First-principles data

crystal, space group, case, method, result
NiAs-type iron monoantimonide, -, -, "PBEsol+DMFT at 600 K with a fixed double counting, paramagnetic", paramagnetic DMFT band gap 0.0 eV; DMFT mass enhancement 2.68; Sommerfeld coefficient γ per formula unit from DMFT 19.1 mJ/(mol K²); largest equal-time local moment ⟨m_z²⟩^(1/2) from dynamical mean-field theory (DMFT) 2.09 μ_B; DMFT persistent local moment 1.28 μ_B
Co2Ga3, P-3m1, -, "r²SCAN+DMFT at 600 K with a fixed double counting, paramagnetic", "paramagnetic DMFT band gap 0.0 eV; DMFT mass enhancement 1.41; largest equal-time local moment ⟨m_z²⟩^(1/2) from dynamical mean-field theory (DMFT) 1.39 μ_B; DMFT long-time local moment along one axis in the paramagnetic state, maximum over sites 0.21 μ_B"
φ-Mn3Al10, -, -, "PBEsol+DMFT at 600 K with a fixed double counting, paramagnetic", "paramagnetic DMFT band gap 0.0 eV; DMFT mass enhancement 2.25; Sommerfeld coefficient γ per formula unit from DMFT 73.1 mJ/(mol K²); largest equal-time local moment ⟨m_z²⟩^(1/2) from dynamical mean-field theory (DMFT) 2.19 μ_B; DMFT long-time local moment along one axis in the paramagnetic state, maximum over sites 1.09 μ_B"
CoPdS2 (cobalt palladium sulfide), "Pmmm, No. 47", "double counting: fixed, bands: pbesol, kelvin: 600", "PBEsol+DMFT at 600 K with a fixed double counting, paramagnetic", "paramagnetic DMFT band gap 0.0 eV; DMFT long-time local moment along one axis in the paramagnetic state, maximum over sites 1.11 μ_B; largest equal-time local moment ⟨m_z²⟩^(1/2) from dynamical mean-field theory (DMFT) 1.48 μ_B"